Simulation summary

r²SCAN gives CdZnTeSe (R3m) an elastic shear modulus of 20 GPa and a modulus of elasticity of 52 GPa.
r²SCAN gives CaNiSn3 (No. 65) a reflectance at a wavelength of 450 nm of 51 %, a reflectance at a wavelength of 550 nm of 51 %, a reflectance at a wavelength of 633 nm of 51 % and a reflectance at a wavelength of 650 nm of 51 %.
r2SCAN+rVV10 gives Na4MnSc3Te8 (No. 166) a ΔH_f of -1.22 eV atom⁻¹.
r²SCAN gives SrMgZn2 (Pnma) a bare conduction-electron plasma energy E_p of 4.05 eV, a lowest unscreened intraband plasma energy over electric-field directions of 3.31 eV, a lowest plasmon energy of 10.42 eV, a quasi-static Q_LSPR (−ε_1/ε_2) at 633 nm of 1.4, a solar absorptance α_s (opaque) of 26 % and a daylight transmission at 10 nm thickness of 40 %.
r²SCAN gives Ca2BiInO6 (No. 14) an electron mass parallel to the b-axis of 0.47 m_e, an electron m* at 5° relative to the a–b plane normal of 0.52 m_e and an electron mass 5° off the a-axis of 0.60 m_e.
r²SCAN predicts that Mg2CrTiN4 (P2/m) has a real dielectric function ε_1(633 nm) of 8.9 and an imaginary part of the relative permittivity at 633 nm of 2.3.
HSE06+D3 predicts that wolframite InTaO4 (No. 13) has a ΔH_f of -2.46 eV atom⁻¹.
HSE predicts that Cs2PdHgCl6 (No. 139) has a calculated direct band gap of 3.041 eV.
r²SCAN gives ZnGa2 (No. 139) an Im ε_inter at ħω = 0.5 eV of 71, an Im ε_inter at ħω = 0.75 eV of 48, an Im ε_inter at ħω = 1 eV of 70, an Im ε_inter at ħω = 1.25 eV of 66, an Im ε_inter at ħω = 1.5 eV of 38 and an Im ε_inter at ħω = 2 eV of 16.
r²SCAN gives Ca2CuZn7 (P-4m2) a colour parameter L* of 93, a colour parameter a* of -2, a CIELAB b* (+ yellow, − blue) of 9 and a colour coordinate C* (CIELAB) of 9.
HSE06 with spin–orbit coupling predicts that hole transport in InGa2AlO6 (No. 15) has an absolute Seebeck coefficient S(T = 300 K) at doping level N = 1e+18 cm⁻³ of 693 uV/K, an absolute Seebeck coefficient S(T = 300 K) at doping level N = 1e+19 cm⁻³ of 495 uV/K, an absolute Seebeck coefficient S(T = 300 K) at doping level N = 1e+20 cm⁻³ of 297 uV/K and an absolute Seebeck coefficient S(T = 300 K) at doping level N = 1e+21 cm⁻³ of 109 uV/K.
r²SCAN predicts that a Ho3Co4Ga4(110) slab (No. 71) has a vacuum work function of 3.49 eV.
r2SCAN, against HSE06's band edges predicts that aluminum incorporated on the hafnium sublattice in Hf2TaO2N3 (No. 63) has a donor ionization energy of 2.36 eV, an Al acceptor ionization energy of 0.64 eV and a deepest defect level measured from the nearest band edge of 0.64 eV.
r²SCAN gives Mg2In2Ga15 (R-3m) a colour parameter L* of 93, a colour parameter a* of 0.00, a CIELAB b* (+ yellow, − blue) of 0.00 and a colour coordinate C* (CIELAB) of 0.00.
HSE predicts that Hg2O2HBr (No. 65) has a calculated bandgap energy of 2.20 eV.
HSE gives fluorine incorporated on the oxygen sublattice in Bi2O2Se (No. 15) a charge-state transition level (0/+1) referenced to the VBM of 1.61 eV and a charge-state transition level (0/+1) under the CBM of 0.00 eV.
r2SCAN+rVV10 predicts that Ag3TcBr6Cl2 (No. 12) has a ΔH_f of -0.53 eV atom⁻¹.
r2SCAN with spin–orbit coupling gives Li8OBr3Cl3 (No. 166) a spin splitting of the valence band of 0.00 meV, an α (VB spin splitting) of 0.00 eV Å, a CB spin splitting of 0.00 meV and a spin-splitting coefficient α for conduction electrons of 0.00 eV Å.
r2SCAN+U predicts that Na2Ni(CO3)(SO4) (P21/m) has an abs(C_Q) for Ni of 17.4 MHz, a highest Ni NQR frequency of 8.70 MHz, an electric field gradient V_zz at C of 3.03 ×10²¹ V/m², a η_Q(C) of 0.31, an electric field gradient V_zz at S of -1.02 ×10²¹ V/m² and a η_Q(S) of 0.06.
r2SCAN+rVV10 predicts that a-Ge0.16As0.11Se0.73 (remark: a learned potential made the glass) has an optical dielectric constant of 6.92 and a static dielectric constant of 9.21.
r2SCAN shifted to the HSE06 gap gives CaZn2As2 (P-3m1) a calculated onset energy in excess of the band gap E_g of 0.69 eV, an E_onset (direct absorption, α = 10/μm) of 2.60 eV, a linear absorption coefficient (direct transitions, 589 nm) of 2.3 per μm and a theoretical maximum power conversion efficiency of a 0.5 μm thick solar cell from direct absorption of 17.8 %.
r2SCAN+rVV10 predicts that Sr6As3F (No. 36) has a net magnetic moment μ of 0.18 μB/atom.
HSE gives BaMgTe2 (No. 62) a calculated bandgap energy of 2.34 eV.
r²SCAN predicts that Gd3Ni13B2 (P6/mmm) has a net magnetic moment μ of 1.06 μB/atom.